DFT results

Crystal  Symmetry  Functional  Result
Pb7S5Te2  C2/m  PET-OMat-S (machine-learned potential)  conventional cell volume (Z = 2) 822.0 Å³; volume per atom 29.36 Å³
LuPrSn6  P4/mmm  SevenNet-0 (machine-learned potential)  conventional cell volume 213.5 Å³; number of formula units Z 1
Ca5Ga2P4  Cmce  PET-OMat-S (machine-learned potential)  conventional cell volume (44 atoms) 1210 Å³
CuPS4  P-1  HSE06+D3(BJ)  conventional cell volume 274.0 Å³; number of atoms in the cell 12
Mg2ScWS3O3  P1  PET-OMAD-S (machine-learned potential)  conventional cell volume 155.4 Å³; number of atoms in the cell 10
Na3As  Fm-3m  PET-OMat-S (machine-learned potential)  conventional cell volume 370.9 Å³; number of atoms in the cell 16
Li14MgSi4  I-42d  r²SCAN  conventional cell volume (76 atoms) 1212 Å³
SnSiC2  P3m1  PET-OMAD-S (machine-learned potential)  conventional cell volume 104.6 Å³; number of formula units Z 2